Computed values

According to DFT-r2SCAN, Ca₃Mg₂In₃ [#71] has an energy above the ground-state hull of 71 meV atom⁻¹, an energy of cohesion of 2.50 eV per atom, a N(E_F) of 0.35 per eV per atom, a γ_band of 6.72 mJ/(mol K²) and a density of 4.03 g/cm³.
According to r2SCAN+rVV10, Y₃FeTe [#11] has an energy above the ground-state hull of 48 meV atom⁻¹, an energy of cohesion of 4.70 eV per atom, a N(E_F) of 0.72 per eV per atom, a γ_band of 8.45 mJ/(mol K²), a density of 5.69 g/cm³ and an E_form (SOC) of -0.604 eV per atom.
According to DFT-r2SCAN, Sc₂HfNi [#63] has an energy above the ground-state hull of 63 meV atom⁻¹, an energy of cohesion of 4.98 eV per atom, a N(E_F) of 1.02 per eV per atom, a γ_band of 9.64 mJ/(mol K²), a density of 6.80 g/cm³ and an E_form (SOC) of -0.217 eV per atom.
According to PBEsol+DMFT, TiNi6Ge6 [P6/mmm] has a γ_el of 31.46 mJ/(mol K²).